{"compound": "trigonal Na₂OsCdH₆", "space_group": "P-3m1", "method": "r²SCAN", "volume of the conventional unit cell [Å³]": 130.6, "number of atoms in the cell": 10}
{"compound": "kesterite Ag₂ZnSiS₄", "method": "SevenNet-l3i5 (machine-learned potential)", "volume of the conventional unit cell [Å³]": 342.1, "number of atoms in the cell": 16}
{"compound": "hcp Y", "space_group": "P63/mmc", "method": "revPBE", "volume of the conventional unit cell [Å³]": 67.45, "number of atoms in the cell": 2}
{"compound": "hexagonal HfAgZn", "space_group": "P-6m2", "method": "LAK", "volume of the conventional unit cell [Å³]": 55.69, "number of formula units Z": 1}